Computed values

| Crystal | Symmetry | Theory | Remark | Net moment per formula unit [μB] |
|---|---|---|---|---|
| WReS2Se2 | #187 | PBE+D3(BJ) | - | 0.48 |
| (POBr3)2(Br2) | #2 | r2SCAN+D4 | - | 0.00 |
| SnGe2Si | Pna21 | r2SCAN | - | 0.00 |
| NaZr4Al3C5Sb2 | P-6m2 | r2SCAN | - | 0.00 |
| YIrSn | #189 | r2SCAN | - | 0.00 |
| Bi2Fe3O7 | #4 | r2SCAN+rVV10 | - | 0.00 |
| IrCoPbO6 | #162 | LDA | - | 0.37 |
| Cs2BaTa2O7 | #139 | r2SCAN+rVV10 | - | 0.00 |
| HfTiSe4 | #10 | r2SCAN+rVV10 | - | 0.00 |
| BiSb3Te6 | #166 | r2SCAN+rVV10 | - | 0.00 |
| NiPS4 | #12 | rVV10 | - | 0.90 |
| BeRh2O4 | #62 | r2SCAN | - | 0.00 |
| La3ZnGa3 | C2/m | r2SCAN | - | 0.38 |
| Fe3Au | #223 | r2SCAN | - | 8.98 |
| FeCoPtNi5 | Pmm2 | r2SCAN | another spin order may be lower | 8.81 |
| tetragonal sodium tetrathiophosphate | - | r2SCAN | - | 0.00 |